DFT results

tetragonal ZnIr2Zr [P4/mmm, tetragonal], +0.75% biaxial strain in the (110) plane; HSE12s; frequency of the lowest Γ-point optical mode (negative values denote imaginary frequencies): 132.9 cm^-1
tetragonal Al4Li3La2Mg [P-4m2, tetragonal]; PET-OMAD-S (machine-learned potential); frequency of the lowest Γ-point optical mode (negative values denote imaginary frequencies): 64.71 cm^-1
monoclinic SnCl3 [C2/m, monoclinic], at 4 GPa; rVV10 (remark: doubtful: the cells may differ in a second way, such as a distortion that only some of them made, so their differences needn't come from the stated change); frequency of the lowest Γ-point optical mode (negative values denote imaginary frequencies): 25.21 cm^-1
hexagonal Sc2AsTe [P63/mmc, hexagonal], -2% biaxial strain in the (0001) plane; r2SCAN; frequency of the lowest Γ-point optical mode (negative values denote imaginary frequencies): 82.66 cm^-1
tetragonal RuMnV6 [P4/mmm, tetragonal]; SevenNet-0 (machine-learned potential); frequency of the lowest Γ-point optical mode (negative values denote imaginary frequencies): 78.58 cm^-1
NbPd2Al [P4/mmm], at 2 GPa; HSE06; frequency of the lowest Γ-point optical mode (negative values denote imaginary frequencies): 116.8 cm^-1
alpha-AuO2F6, at 4 GPa; HSE06+D3(BJ); frequency of the lowest Γ-point optical mode (negative values denote imaginary frequencies): 112.8 cm^-1
LuInSe2 [R3m], -0.5% biaxial strain in the (0001) plane; HSE06; frequency of the lowest Γ-point optical mode (negative values denote imaginary frequencies): 39.45 cm^-1
rock-salt ZrC [Fm-3m], +1% uniaxial strain along [111]; HSE06; frequency of the lowest Γ-point optical mode (negative values denote imaginary frequencies): 396.8 cm^-1
trigonal PbCsO6I [P312, trigonal], on the lattice of CsGeO6I; SevenNet-0 (machine-learned potential); frequency of the lowest Γ-point optical mode (negative values denote imaginary frequencies): 28.85 cm^-1
cubic sodium antimonide; PBEsol; frequency of the lowest Γ-point optical mode (negative values denote imaginary frequencies): 87.21 cm^-1
rhombohedral Li3SbS3Te [R3m, rhombohedral]; LDA; frequency of the lowest Γ-point optical mode (negative values denote imaginary frequencies): 51.17 cm^-1
WMoGe2Si2 [Cm]; SevenNet-0 (machine-learned potential); frequency of the lowest Γ-point optical mode (negative values denote imaginary frequencies): 73.32 cm^-1
rhombohedral SnSc2Te [R3m, rhombohedral]; PET-MAD-S 1.6 (machine-learned potential); frequency of the lowest Γ-point optical mode (negative values denote imaginary frequencies): 102.0 cm^-1
anti-NiAs-type niobium nitride, -1.6% uniaxial strain along [0001]; r2SCAN; frequency of the lowest Γ-point optical mode (negative values denote imaginary frequencies): 177.9 cm^-1; ρab (phonon-limited, 300 K): 17.32 μΩ cm; phonon-limited resistivity along the c axis at 300 K: 13.65 μΩ cm; electron-phonon coupling strength λ: 0.190; electronic mean free path ℓ at 300 K: 15.65 nm; vs measured: unstrained NbN (fcc, Fm-3m): resistivity = 78 μΩ cm; unstrained NbN (phase not stated): resistivity = 58 μΩ cm, electron–phonon coupling constant = 0.95 (femtosecond pump-probe reflectivity)
tetragonal Ni2PdLa3 [P4/mmm, tetragonal]; PBEsol; frequency of the lowest Γ-point optical mode (negative values denote imaginary frequencies): 24.95 cm^-1
cubic RuHfK2O6 [Fm-3m, cubic]; PBEsol (remark: doubtful); frequency of the lowest Γ-point optical mode (negative values denote imaginary frequencies): 155.1 cm^-1
MoSi2-type AlAu2, +2% biaxial strain in the (110) plane; r2SCAN; frequency of the lowest Γ-point optical mode (negative values denote imaginary frequencies): 64.93 cm^-1
monoclinic PbCdCu2S2Se2 [C2, monoclinic], +1.2% shear strain between [010] and [100]; r2SCAN; frequency of the lowest Γ-point optical mode (negative values denote imaginary frequencies): 54.04 cm^-1
L12 Ni3Fe [Pm-3m], -1.2% biaxial strain in the (001) plane; MACE-MPA-0 (machine-learned potential); frequency of the lowest Γ-point optical mode (negative values denote imaginary frequencies): 194.8 cm^-1
trigonal MoAl2Ba3O9 [P-3m1, trigonal]; B3LYP+SOC; frequency of the lowest Γ-point optical mode (negative values denote imaginary frequencies): -102.2 cm^-1
rhombohedral Ni3Ca2As [R-3m, rhombohedral], on the lattice of Ca2Rh3As; r2SCAN; frequency of the lowest Γ-point optical mode (negative values denote imaginary frequencies): 53.27 cm^-1
orthorhombic PbO (lead(II) oxide) [Pnma, orthorhombic]; r2SCAN+rVV10; frequency of the lowest Γ-point optical mode (negative values denote imaginary frequencies): 16.43 cm^-1
Sc3Pt2Zn [P4/mmm]; PBEsol; frequency of the lowest Γ-point optical mode (negative values denote imaginary frequencies): 70.64 cm^-1